[r²SCAN] tetragonal CoPd2Pt2(103) slab [I4/mmm, No. 139], half a layer of Co termination above Pt: surface energy γ = 1.8 J m⁻²
[r²SCAN] cubic Ti3Si [Pm-3m, No. 221]: per-atom electron population of the occupied Ti(3d) states = 3.0, Ti 3d-band center vs. EF (occupied states) = -1.49 eV, per-atom electron population of the occupied Si(3p) states = 3.3, Si 3p-band center vs. EF (occupied states) = -3.36 eV
[r²SCAN] tetragonal Mg3Ag4Zn4 [I4/mmm, No. 139]: heat of formation = -0.1 eV/atom
[r²SCAN] cubic LiTcF6 [Fm-3m, No. 225]: D_calc = 3.12 g cm⁻³
[GGA-PBEsol] tetragonal NaMg2AlS4 [I-42m, No. 121], -2.4% equibiaxial strain in (100): calculated Eg (direct) = 3.323 eV
[r2SCAN+rVV10] trigonal Sr3As2 [P-3m1, No. 164]: energy above the convex hull = 26 meV per atom, atomisation energy per atom = 3.72 eV/atom, D_calc = 4.24 g cm⁻³
[GGA-PBEsol] rhombohedral LiOsF6 [R-3, No. 148]: softest optical mode frequency at q = 0 (negative if unstable) = 66.19 cm-1
[r²SCAN] tetragonal V4Fe3Ru [P4/mmm, No. 123]: bulk modulus B = 158 GPa
[HSE] UCuP2 [I4/mmm]: density of states N(E) averaged over approximately EF ± 0.2 eV = 0.275 states/eV per atom, near-EF spin polarization = 38.49 %, maximum local spin moment = 1.878 μB
[r2SCAN+rVV10] monoclinic Sc3BiSb2 [C2/c, No. 15]: electronic density of states N(EF) with SO coupling = 0.16 per eV per atom
[r2SCAN+rVV10] monoclinic C12H12CoN4O4 [C2/c, No. 15]: elastic stiffness constant C46 = -1.7 GPa
[r²SCAN] hexagonal Gd2PdSi3 [P6/mmm, No. 191]: ρλ product along the least favorable axis = 25.2 ×10⁻¹⁶ Ω m², spin polarization of the current = 3 %
[r2SCAN+rVV10 with HSE06 band edges] I4/mmm In(101) on top of R-3m Al4C3(0001), fit 2 (remark: this method failed a lab check: a barrier's change between two metals on one substrate): Ec − EF at the interface = 0.472 eV, EF − Ev at the interface = 1.67 eV
[r2SCAN+rVV10 with HSE06 band edges] BaSnF4 [P4/nmm], interstitial H, in the growth that favours it most: midgap formation energy = 1.28 eV
[r²SCAN] tetragonal SrMn2As2 [I4/mmm, No. 139]: magnitude of CQ(Mn) = 19.0 MHz, highest Mn NQR frequency = 5.69 MHz, electric field gradient (EFG) Vzz at arsenic nuclei = -0.77 ×10²¹ V/m², EFG asymmetry (As) = 0.00, magnitude of CQ(As) = 5.75 MHz, highest As NQR frequency = 2.88 MHz
[r2SCAN+rVV10] triclinic C18H15BrNO3P [P-1, No. 2]: energy separation between the two highest valence bands = 0.20 eV
[r2SCAN+SOC] tetragonal Cu9In2Ge [P4/mmm, No. 123], +1% equibiaxial strain in (110): calculated electronic band gap = 0.0 eV
[r2SCAN+rVV10] monoclinic Cs6H2BrF3 [C2/m, No. 12]: hole mass along the b-axis = 8.5 mₑ, hole mass 2° off the ab-plane normal = 34 mₑ
[r²SCAN] zircon TbVO4: frequency ω of the strongest infrared-active mode = 794 cm-1, absolute infrared intensity of the most intense band = 2803 km/mol, total IR intensity = 5608 km/mol, ωLO,max = 968 cm-1
[r2SCAN+rVV10] hexagonal La2Ni2I [P-6m2, No. 187]: mean net atomic charge of La from Bader analysis = 1.34 e, mean net atomic charge of Ni from Bader analysis = -0.92 e, mean net atomic charge of I from Bader analysis = -0.84 e
[r²SCAN] tetragonal Ti2AgAl [P4/mmm, No. 123]: CIE 1976 lightness = 78, redness (a*) = 1, b* value = -2, chroma C* = 2
[r²SCAN] PdPuOTe2 [P4/nmm]: Pu-site μ_spin magnitude (incl. SOC) = 3.91 μB, total spin magnetization with SOC = 4.35 μB per formula unit
[r2SCAN+rVV10] monoclinic C2H6O2N4 [P2_1/c, No. 14]: energy above the convex hull = 222 meV per atom, atomisation energy per atom = 4.24 eV/atom, D_calc = 1.80 g cm⁻³
[r²SCAN] orthorhombic Y3Rh3In2Sn [Amm2, No. 38]: unscreened Drude plasma energy = 3.18 eV, minimum Drude plasma frequency over polarization directions = 2.40 eV, lowest bulk plasmon energy = 13.47 eV, solar absorptance of an opaque sample = 43 %, luminous transmittance T_lum for a 10 nm thin film = 27 %, bandwidth of hyperbolic dispersion = 0.00 eV
[r2SCAN with HSE06 band edges] Cu3PSe4 [Pmn21], Cr on Cu's site, site 2a at 0 0.15 0, in the growth that favours it most: midgap formation energy = 1.87 eV
[r2SCAN+rVV10] trigonal AlSiAsSe [P3m1, No. 156], evaluated at temperature T = 600 K: median mean free path Λ of thermal energy carriers = 52 nm, median velocity of the phonons responsible for heat conduction = 2.7 km/s, median phonon scattering time for heat-carrying modes = 18 ps
[r2SCAN+rVV10] SrAgCl4 [Pmmn]: mean net atomic charge of Ag from Bader analysis = 0.84 e, mean net atomic charge of Sr from Bader analysis = 1.65 e, mean net atomic charge of Cl from Bader analysis = -0.62 e
[PBEsol+DMFT at 600 K with U = 4.7 eV, paramagnetic] trigonal YGeRuO6 [P-31c, No. 163], u: 4.7, double counting: following, bands: pbesol, kelvin: 600: PM-state E_gap (DMFT) = 1.3 eV, max. long-lived local moment mz (DMFT, PM phase) = 2.41 μB, largest equal-time local moment ⟨m_z²⟩^(1/2) from dynamical mean-field theory (DMFT) = 2.72 μB
[r2SCAN with HSE06 band edges] 3C-SiC(110)–YPd3 interface (remark: this method failed its lab check): Ec − EF at the interface = 0.57 eV, EF − Ev at the interface = 1.65 eV
[HSE] tetragonal ordered W0.75Mo0.25O3 [I4mm, No. 107]: calculated electronic band gap = 1.5 eV
[r2SCAN+rVV10] rhombohedral Sb4Te2S [R-3m, No. 166]: interband part of Im ε(ω) at a photon energy of 3 eV = 24, interband part of Im ε(ω) at a photon energy of 5 eV = 4.4
[HSE] orthorhombic GaGeF5 [Immm, No. 71]: calculated electronic band gap = 4.6 eV